monoclinic Tl2CS3 (C2/c), (11-1) face, S-terminated, with TlS beneath
functional: r2SCAN+rVV10
tensile surface stress averaged over directions: 0.2 N/m

rhombohedral InSb2Te4 (R-3m), (10-110) face, Te-terminated, with Sb beneath
functional: r2SCAN+rVV10
tensile surface stress averaged over directions: 0.2 N/m

La5Tl3 (I4/mcm), (100) surface, ending in La over Tl
functional: DFT-r2SCAN
tensile surface stress averaged over directions: -0.2 N/m

triclinic C12H10Cl3N2Sb (P-1), (001) face, Cl-terminated, with 5 H beneath
functional: r2SCAN+rVV10
tensile surface stress averaged over directions: 0.2 N/m

stannite-type GaZn2CuSe4, (101) face, terminated by a half-occupied layer of Cu, with Se beneath
functional: DFT-r2SCAN
tensile surface stress averaged over directions: -0.1 N/m

triclinic CoSb2S2O4F12 (P-1), (001) face, F-terminated, with F and O beneath
functional: r2SCAN+U+rVV10
tensile surface stress averaged over directions: 0.2 N/m

tetragonal CrCaO4 (I4_1/amd), (101) face, Ca-terminated, with 2 O beneath
functional: DFT-r2SCAN
tensile surface stress averaged over directions: 0.3 N/m

Sr2Ta2O7 (Cmcm), (110) surface, ending in half a plane of O over Ta, 2 O, Ta, 2 O and Sr
functional: DFT-r2SCAN
tensile surface stress averaged over directions: 1.2 N/m

orthorhombic InNaK2Sb2 (Cmce), (110) face, K-terminated, with Sb and Na beneath
functional: r2SCAN+rVV10
tensile surface stress averaged over directions: 0.1 N/m

orthorhombic Sn5La2 (Cmmm), (171) face, Sn5La2-terminated, with Sn5La2 beneath
functional: DFT-r2SCAN
tensile surface stress averaged over directions: 0.4 N/m

tetragonal AlNaH4, (101) face, Na-terminated, with H beneath
functional: DFT-r2SCAN
tensile surface stress averaged over directions: 0.0 N/m

rhombohedral InPd3Ca2 (R-3m), (01-12) face, terminated by a half-occupied layer of PdIn, with Ca beneath
functional: DFT-r2SCAN
tensile surface stress averaged over directions: 1.5 N/m